DFT results

Formula, Symmetry, Functional, Result
alpha-Li2O, -, HSE06, theoretical minimum direct energy gap 7.17 eV
Ba2Pt5B4, C2/m, r2SCAN, "CIELAB lightness L* 72; CIELAB a* (+ red, − green) 2; b* value -2; C* (CIELAB color) 3"
(XeF2)(N2O4), P-1, r2SCAN+rVV10, Xe 5p PDOS per atom integrated over occupied states 4.6; DOS-weighted average of E − E_VBM over occupied Xe 5p states -2.95 eV; N 2p PDOS per atom integrated over occupied states 1.9; DOS-weighted average of E − E_VBM over occupied N 2p states -7.21 eV; O 2p PDOS per atom integrated over occupied states 4.2; DOS-weighted average of E − E_VBM over occupied O 2p states -3.99 eV
Ba2CaIn2P4, C2/m, r2SCAN+rVV10, phonon cutoff frequency 348 cm-1; frequency of the highest longitudinal optical (LO) mode at the Γ point 348 cm-1; mean phonon frequency 163 cm-1; Debye temperature from the mean phonon frequency 313 K; width of the widest forbidden frequency range between phonon bands 0 cm-1; zero-point energy 30.4 meV/atom
FeAgSn4, I4/mcm, r2SCAN, G 25.1 GPa; tensile modulus 66.4 GPa; transverse contraction ratio 0.33; density 8.15 g/cm^3; bulk modulus of elasticity 63.2 GPa; universal elastic anisotropy index 1.5
CsInAl2Cl8, R-3, r2SCAN+rVV10, magnitude of the In quadrupole coupling constant 5.15 MHz; highest-frequency In NQR line 0.859 MHz; electric field gradient (EFG) Vzz at aluminum nuclei -0.148 ×10²¹ V/m²; asymmetry parameter of the electric field gradient at Al 0.00; magnitude of the Al quadrupole coupling constant 0.526 MHz; highest-frequency Al NQR line 0.158 MHz
Cd2(SeO4)(OH)2, C2/c, r2SCAN, splitting of the top two valence bands 0.00 eV
Rh6Zn5In, Immm, r2SCAN, Rh 4d PDOS at EF (states/eV/Rh atom) 0.63; Zn 3d PDOS at EF (states/eV/Zn atom) 0.020; In 5s PDOS at EF (states/eV/In atom) 0.052; In 5p PDOS at EF (states/eV/In atom) 0.21